At the HSE level, a L1₂-ordered AgPt₃(311) slab (d_slab = 5.9 Å) (remark: doubtful: it includes the strain energy of another functional's geometry) shows a surface energy γ of 1.70 J m⁻².
According to r²SCAN+rVV10, an As₁₆S₁₇(101̄) slab in P1 has a surface energy γ of 0.16 J m⁻².
At the r²SCAN level, an O₁₈Ta₃Y₇(001) slab in P1̄ shows a surface energy γ of 2.63 J m⁻².
At the r²SCAN+rVV10 level, a Hg₂ScSn(001) slab in I4/mmm (remark: perhaps lowered by a distortion) shows a surface energy γ of 0.79 J m⁻².
At the r²SCAN level, a Br₃CuK₂(111) slab in Pnma shows a surface energy γ of 0.21 J m⁻².
According to r²SCAN, an ordered inverse spinel dizinc stannate(001) slab in P4₁22 (terminated by a half-occupied layer of Zn, with ZnSnO₄ beneath) has a surface energy γ of 1.22 J m⁻².
According to r²SCAN, the (112) surface of Ba2PbBiO6 in C2/m has a surface energy γ of 0.75 J m⁻².
At the r²SCAN+rVV10 level, an As₂PbTe₄(101̄) slab in C2/c shows a surface energy γ of 0.28 J m⁻².
At the r²SCAN level, an AlRu₃Sc₄(0001) slab in R3̄m (terminated by a half-occupied layer of Al, with Sc beneath) shows a surface energy γ of 1.67 J m⁻².
According to r²SCAN, a GaGe₂LiTe₆(110) slab in Cc has a surface energy γ of 0.15 J m⁻².
According to r²SCAN, an AsCuGeZr(110) slab in P4/nmm has a surface energy γ of 1.39 J m⁻².
According to r²SCAN+rVV10, an InSbTeZn(0001) slab in R3m has a surface energy γ of 0.27 J m⁻².
According to r²SCAN, an AlGaO₄Zn(112) slab in Cmcm has a surface energy γ of 1.18 J m⁻².
At the r²SCAN level, the (311) surface of NaBaHfSbO6 in F-43m shows a surface energy γ of 1.49 J m⁻².
According to r²SCAN, an InN₂Zr₃(101̄0) slab in P6₃/mmc (terminated by 0.5 In (out of InZr), with Zr (out of ZrN), N (out of ZrN), In₀.₅Zr (out of InZr) and ZrN beneath) has a surface energy γ of 1.57 J m⁻².
According to r²SCAN, a La₂O₅Sn(101) slab in Pnma (SnO₂-terminated, with LaO₂ beneath) has a surface energy γ of 0.93 J m⁻².